With MACE-MPA-0+D3(BJ) (machine-learned potential), we obtain for Pb₃CdO₄ (space group P4mm) a unit-cell volume (Z = 1) of 153.8 Å³ and a volume per atom of 19.23 Å³.
With DFT-PBE, we obtain for GeSi₂O₆ (space group Fdd2) a unit-cell volume of 1134 Å³ and a number of formula units Z of 8.
Calculations on BiBaLiCl₆ (space group P312) with SevenNet-l3i5 (machine-learned potential) yield a unit-cell volume of 277.9 Å³ and a number of formula units Z of 1.
With DFT-r2SCAN, we obtain for Sn4SiCGe4 (space group P1) a unit-cell volume of 239.1 Å³, a number of formula units Z of 1 and a volume per atom of 23.91 Å³.
Calculations on AgNiS2 (space group P63/mmc) with DFT-r2SCAN yield a unit-cell volume of 140.0 Å³ and a number of formula units Z of 2.
With SevenNet-0 (machine-learned potential), we obtain for Pd8Sn3 (space group C2/m) (remark: doubtful: it relaxed to a cell whose proportions differ from the given one's by over 8%) a unit-cell volume (Z = 2) of 369.4 Å³ and a volume per atom of 16.79 Å³.
With PET-OMat-S (machine-learned potential), we obtain for Ta2SiS (space group Amm2) a unit-cell volume (24 atoms) of 401.5 Å³.
Calculations on Be₂Hg₃Se₄Te (space group R3m) with PET-OMat-S (machine-learned potential) yield a unit-cell volume (hexagonal axes) of 783.9 Å³ and a number of atoms in the cell of 30.
Calculations on quartz (SiO₂) (space group P3₂21) with BKS (force field) yield a unit-cell volume (9 atoms) of 114.4 Å³.
With rev-vdW-DF2, we obtain for zinc-blende ZnSe (space group F4̄3m) a unit-cell volume (8 atoms) of 188.2 Å³.
Calculations on Nb3GaN (space group Cmcm) with DFT-HSE06 yield a unit-cell volume of 286.7 Å³ and a number of formula units Z of 4.
Calculations on WNb₂CN₂ (space group P6̄m2) with DFT-r2SCAN yield a unit-cell volume of 64.97 Å³, a number of atoms in the cell of 6 and a volume per atom of 10.83 Å³.
Calculations on Ba3VRh2O9 (space group P63/mmc) with PBE+U yield a unit-cell volume of 402.9 Å³ and a number of formula units Z of 2.
Calculations on Zn₄S₃Te (space group R3m) with Stillinger-Weber (force field) yield a unit-cell volume (hexagonal axes) of 532.6 Å³ and a number of atoms in the cell of 24.
With DFT-r2SCAN, we obtain for ZrY₂P₃ (space group Fmmm) a unit-cell volume of 508.8 Å³ and a number of atoms in the cell of 24.
Calculations on Ga₂CaTe₄ (space group Cccm) with PET-OMat-S (machine-learned potential) yield a unit-cell volume of 903.5 Å³, a number of atoms in the cell of 28 and a volume per atom of 32.27 Å³.
With DFT-PBEsol, we obtain for SrCa3SiGe (space group Pmc21) a unit-cell volume of 338.6 Å³ and a number of formula units Z of 2.
With DFT-PBEsol, we obtain for AlGa₅P₆ (space group P3m1) a unit-cell volume (Z = 1) of 242.0 Å³.
Calculations on cubic perovskite MoSrO₃ with DFT-PBE yield a unit-cell volume of 63.78 Å³, a number of atoms in the cell of 5 and a volume per atom of 12.76 Å³.
With DFT-PBEsol, we obtain for Sn₂CdBeSbAs₃ (space group Cm) a unit-cell volume of 416.9 Å³ and a number of formula units Z of 2.
Calculations on AlAuTeSe (space group P4/nmm) with rev-vdW-DF2 yield a unit-cell volume of 187.1 Å³ and a number of formula units Z of 2.
With r2SCAN+D4, we obtain for HSBr (space group P2₁) a unit-cell volume of 123.5 Å³ and a number of formula units Z of 2.
With DFT-r2SCAN, we obtain for Li2Cu5Be6 (space group R-3m) a unit-cell volume (hexagonal axes, 39 atoms) of 393.5 Å³ and a volume per atom of 10.09 Å³.
With r2SCAN+U+rVV10, we obtain for MnPbTl₂Cl₈ (space group P2/m) a unit-cell volume of 337.1 Å³, a number of atoms in the cell of 12 and a volume per atom of 28.09 Å³.
Calculations on IrNiRu₂Sr₂As₄ (space group C222) with rev-vdW-DF2 yield a unit-cell volume of 397.1 Å³, a number of formula units Z of 2 and a volume per atom of 19.86 Å³.
With r2SCAN+D3, we obtain for chalcopyrite SnCdAs₂ (space group I4̄2d) a unit-cell volume of 446.7 Å³ and a number of atoms in the cell of 16.
With DFT-r2SCAN, we obtain for TiNbSe2 (space group P-3m1) a unit-cell volume of 69.72 Å³ and a number of atoms in the cell of 4.
With DFT-PBEsol, we obtain for Hg₂AsI (space group R3m) a unit-cell volume (hexagonal axes) of 400.5 Å³ and a number of formula units Z of 3.
Calculations on cubic Laves phase Al₂La with DFT-r2SCAN yield a unit-cell volume (Z = 8) of 538.1 Å³ and a volume per atom of 22.42 Å³.
Calculations on ZrSe3 (space group P21/m) with vdW-DF2 yield a unit-cell volume of 216.8 Å³, a number of atoms in the cell of 8 and a volume per atom of 27.10 Å³.
Calculations on AlCo₇ (space group Fm3̄m) with MEAM (force field) yield a unit-cell volume of 381.7 Å³ and a number of atoms in the cell of 32.
With DFT-PBEsol, we obtain for Ag3Cu2 (space group R-3m) a unit-cell volume (hexagonal axes) of 220.5 Å³ and a number of atoms in the cell of 15.